DFT results

Calculations on monoclinic VTeF2 (space group P2/c) with r²SCAN+U+rVV10 yield a V-site V_zz of 2.22 ×10²¹ V/m², a vanadium electric field gradient (EFG) asymmetry parameter of 0.02, a V quadrupolar coupling constant C_Q (absolute value) of 2.79 MHz, a highest ν_NQR(V) of 0.597 MHz, a Te-site V_zz of -60.6 ×10²¹ V/m² and a tellurium electric field gradient (EFG) asymmetry parameter of 0.12.

Calculations on tetragonal PdAuIn2 (space group P4/mmm) (same cell size and shape as PdNiIn2) with MGGAC yield a DOS within ~0.2 eV of E_F of 0.219 states/eV per atom and a mean Fermi speed of 12.46 10⁵ m/s.

With r²SCAN, we obtain for monoclinic Pt2InGe2 (space group C2/m) a ΔH_f of -0.37 eV per atom.

With mBEEF, we obtain for the (010) surface of Pb3SeTe2 (space group C2/c) (20.2 Å film) a CBM depth below vacuum of 4.14 eV.

With r²SCAN+rVV10, we obtain for A7 P (space group R-3m) a G of 69.2 GPa, a Young's modulus of 155 GPa, a Poisson ratio (ν) of 0.12, a crystal density of 3.26 g/cc, a bulk modulus of elasticity of 57.6 GPa and an A_U of 2.2. Experiment gives it a bulk modulus of 46 GPa (rhombohedral, powder, high-pressure phase, extrapolated to zero pressure, diamond anvil XRD). Experiment gives P (P4 molecular solid) a density of 1.82 g/cm³ (298 K). Experiment gives P (plastic crystal phase) a shear modulus of 1.8 GPa. Experiment gives P (white, I-43m) a Young's modulus of 4.61 GPa and a Poisson's ratio of 0.335.

Calculations on tetragonal SrCd2Ge2(100) surface (space group I4/mmm) (thickness t = 8.9 Å) with rev-vdW-DF2 (remark: doubtful: it includes the strain energy of another functional's geometry) yield a γ_surf of 0.77 J m⁻².

With r²SCAN, we obtain for tetragonal Ca2ZrPt4Ge3 (space group P-4m2) a Ca-site V_zz of -0.71 ×10²¹ V/m², a calcium electric field gradient (EFG) asymmetry parameter of 0.36, a Ca quadrupolar coupling constant C_Q (absolute value) of 0.698 MHz, a highest ν_NQR(Ca) of 0.148 MHz, a Zr-site V_zz of 3.30 ×10²¹ V/m² and a zirconium electric field gradient (EFG) asymmetry parameter of 0.00.

With r²SCAN with HSE06 band edges, we obtain for the point defect P_{Si} in monoclinic SrSi7N10 (space group Pc) (Wyckoff site 2a, (x, y, z) = (0.65, 0.38, 0.28), atomic chemical potentials minimizing the defect formation energy) (remark: further charges may be stable) a defect formation energy with E_F halfway between the VBM and CBM of 0.99 eV.

Calculations on orthorhombic AlB2N3 (space group Cmc2_1) (P = 8 GPa) with optB88-vdW yield a calculated band gap of 4.46 eV.

With PET-OMat-S (machine-learned potential), we obtain for CoNi6Sb (space group P4/mmm) (-0.5% biaxial strain in the (110) plane) a strain energy of 0.517 meV/atom and an average in-plane stress (tensile positive) of -1.407 GPa.

Calculations on monoclinic Ir2CoNi (space group C2/m) (-0.75% uniaxial strain parallel to [100]) with PBEsol yield a DOS within ~0.2 eV of E_F of 1.363 states/eV per atom, a mean Fermi speed of 3.281 10⁵ m/s, a spin polarization P close to the Fermi level of -13.27 %, a maximum local spin moment of 1.496 Bohr magnetons, a strain energy of 0.985 meV/atom and a uniaxial normal stress (compression negative) of -3.465 GPa.

With r²SCAN, we obtain for La3AgSnS7 (space group P63) an Ag-site V_zz of 16.3 ×10²¹ V/m², a silver electric field gradient (EFG) asymmetry parameter of 0.00, a La-site V_zz of -6.62 ×10²¹ V/m², a lanthanum electric field gradient (EFG) asymmetry parameter of 0.98, a La quadrupolar coupling constant C_Q (absolute value) of 33.0 MHz and a highest ν_NQR(La) of 6.33 MHz.

Calculations on hexagonal Ca2RhGa3 (space group P6_3/mmc) with r²SCAN yield an average Bader volume per Ca atom of 13.7 Å3, an average Bader volume per Rh atom of 24.1 Å3 and an average Bader volume per Ga atom of 20.8 Å3.

With r²SCAN+rVV10, we obtain for orthorhombic CsNaLiBr3 (space group Cmcm) an energy above the hull (EAH) of 4 meV/atom, a cohesive energy of 3.19 eV per atom and a crystal density of 3.64 g/cc.

With r²SCAN, we obtain for a neutral B vacancy in zinc-blende BP (space group F-43m) (B-rich) a defect formation enthalpy ΔH_f of 4.35 eV.

With rVV10, we obtain for a two-dimensional structure of rhombohedral Cu2SnCl6 (space group R3) (N = 4 layers) a cleavage energy E_cl of 0.31 J m⁻².